Compound; Symmetry; Method; Mean interband ε2 from 800 to 2500 nm
SrCu₂Ga₂Al; Cmcm, No. 63; DFT (r2SCAN); 31
PtCu₂Au₂; Cmmm, No. 65; DFT (r2SCAN); 25
PtAg4Au3; C2/m; DFT (r2SCAN); 20
ScPd₁₄Te; P4/mmm, No. 123; DFT (r2SCAN); 56
Ru₂VGe; P4/mmm, No. 123; DFT (r2SCAN); 23
BiP; C2/m; r2SCAN+rVV10; 13
Sc₆NbIn₅; Cmmm, No. 65; DFT (r2SCAN); 30
Nb₂RhGa; Pmmm, No. 47; DFT (r2SCAN); 36
Ta5Ru3; Cmmm; DFT (r2SCAN); 42
Ti₃Co₂Zn₃; P6̄2m, No. 189; DFT (r2SCAN); 44
TiMoC₂; R3̄m, No. 166; DFT (r2SCAN); 38
ScNi₆Si₆; P6/mmm, No. 191; DFT (r2SCAN); 32
Pd₂Pt₉Zn; P4/mmm, No. 123; DFT (r2SCAN); 74
BaRuRhP₂; I4̄m2, No. 119; DFT (r2SCAN); 10
CrFeRh4Ga2; P4/mmm; DFT (r2SCAN); 31
NbSe₂; R3̄m, No. 166; r2SCAN+rVV10; 14
MnPd₄PtP; P4/mmm, No. 123; DFT (r2SCAN); 31
TiVS₂; Pmma, No. 51; DFT (r2SCAN); 17
PtCuZnGa; F4̄3m, No. 216; DFT (r2SCAN); 13
La₂Au₄GaGe₃; P4̄m2, No. 115; DFT (r2SCAN); 25
LaMgAgGe2; I-4m2; DFT (r2SCAN); 19
SrNi₄Al₈; I4/mmm, No. 139; DFT (r2SCAN); 39
HfZn₂Ga₂; Cmcm, No. 63; DFT (r2SCAN); 35
ErAu₄; I4/m, No. 87; DFT (r2SCAN); 24
ScZrAu₂Ga₂; P6̄m2, No. 187; DFT (r2SCAN); 27
RuRh₅Al₆; Immm, No. 71; DFT (r2SCAN); 20
LaMg₆Ga₂; P4/mmm, No. 123; DFT (r2SCAN); 46
WMo₄Al; C2/m, No. 12; DFT (r2SCAN); 51
LaRe₄GeSi; Amm2, No. 38; DFT (r2SCAN); 19
ZrTa3V8; P3m1; DFT (r2SCAN); 51
ScMgCu₄Zn₂; P4/mmm, No. 123; DFT (r2SCAN); 39
Ti₅Ge₃N; P6₃/mcm, No. 193; DFT (r2SCAN); 29